First-principles data

- Cu1 Pd1 Sn2 in Fm-3m, #225: DFT-LDA cell volume 282.5 Å³, number of atoms in the cell 16, volume per atom 17.66 Å³
- Ag1 P2 S6 V1 in P2/c, #13: r2SCAN+rVV10 cell volume 409.4 Å³, number of atoms in the cell 20
- NbCo3S4 in P-43m: DFT (PBEsol) (remark: not the ground state; doubtful: the run may have ended in a false, metastable or unconverged electronic or spin state) cell volume 143.4 Å³, number of formula units Z 1
- ordered Hf$_{0.5}$Ti$_{0.5}$SiGe in P2, #3: r2SCAN meta-GGA cell volume (12 atoms) 190.6 Å³
- vanadium(V) oxide (V$_{2}$O$_{5}$) in P4/n, #85: r2SCAN+rVV10 cell volume (Z = 2) 168.8 Å³
- Na3 Pd6 Tl2 in Pmm2, #25: r2SCAN meta-GGA cell volume (11 atoms) 257.8 Å³
- Cu2HfIn in Fm-3m: r2SCAN meta-GGA cell volume (Z = 4) 255.2 Å³
- Ag3 Pt1 in Pm-3m, #221: DFT (PBE) cell volume (Z = 1) 68.30 Å³